With r2SCAN, we obtain for CaRuRhAs2 [I-4m2] a mean Ca Bader volume of 14.1 Å3, a mean Ru Bader volume of 18.3 Å3, a mean Rh Bader volume of 18.4 Å3 and a mean As Bader volume of 20.9 Å3.
Calculations on Mn5Pt [Cmmm] with MACE-MPA-0 (machine-learned potential) yield a cell volume per atom of 12.6 A^3/atom.
With optB88-vdW, we obtain for a (110) slab of CaYPt2 [Fm-3m] (thickness t = 7.3 Å) a work function Φ of 2.95 eV.
With r2SCAN, we obtain for V_H^0 in NH4BPO4F [P213] (Wyckoff 4a, (x, y, z) = (0.2, 0.2, 0.2), H-rich chemical potentials) an unrelaxed E_form of 3.45 eV and a change in total magnetic moment of 1 μ_B.
Calculations on CB electrons in LiSr2Ge3 [Fmmm] with r2SCAN + spin-orbit coupling (remark: The undoped crystal's own electrons and holes change the coefficient by 10 μV/K or more up to 10²¹ per cm³ at 300 K, up to 10²¹ at 600 K and up to 10²¹ at 900 K, and the second set's often at heavier doping and lower temperature too. Those values hang on the overlap, and on giving electrons and holes the same relaxation time. r2SCAN can close a real gap. HSE06 gives these bands no gap) yield a highest power factor normalised by the relaxation time at 300 K of 3.3 ×10¹⁰ W/(m K² s), a highest power factor normalised by the relaxation time at 600 K of 9.4 ×10¹⁰ W/(m K² s) and a highest power factor normalised by the relaxation time at 900 K of 15 ×10¹⁰ W/(m K² s).
Calculations on In2Ga5AlP8 [P3m1] with PBEsol yield a harmonic mean of the directional hole effective masses of 0.322 m_0, a Voigt–Reuss–Hill shear modulus of 43.82 GPa, an aggregate Young's modulus Y (VRH) of 110.9 GPa, an elastic stiffness constant C11 of 141.2 GPa and an elastic stiffness constant C12 of 51.46 GPa.
Calculations on P213 CoSi(111) on P63/mmc Mg(0001) with r2SCAN+rVV10 yield a W_sep of 2.59 J/m2, a shortest interatomic distance across the interface of 2.53 Å and a contact potential difference (CPD) of 1.19 eV.
With r2SCAN, we obtain for Ga5AlB2N8 [P3m1] (at p = 12 GPa) a harmonic mean of the directional hole effective masses of 0.687 m_0.
Calculations on Eu2As2O7 [P1] with r2SCAN yield a magnetization of 0.98 T and a spin polarization P at the Fermi energy of 100 %.
With r2SCAN+rVV10 with HSE06 band edges, we obtain for N_P in wurtzite indium phosphide [P63mc] (Δμ at the growth limit of lowest defect ΔHf) a defect formation energy E^f for a mid-gap Fermi level of 1.49 eV.
With r2SCAN, we obtain for Ca5Pb3 [P63/mcm] a Drude plasma frequency of 1.84 eV, an rms Fermi velocity ⟨v_F²⟩^(1/2) of 2.36 ×10⁵ m/s, a λ × ρ0 of 36.5 ×10⁻¹⁶ Ω m², a lowest plasma frequency ωp of 1.27 eV, a plasma frequency along the direction where it is highest of 2.63 eV and a product of resistivity and electron mean free path along the most favourable axis of 18.6 ×10⁻¹⁶ Ω m².
With r2SCAN, we obtain for Ti6Fe5Rh [Cmmm] a maximum magnetic moment on an individual atom of 1.34 μ_B, a magnetization of 0.09 T and a magnitude of the spin polarisation of the Fermi-level density of states of 49 %.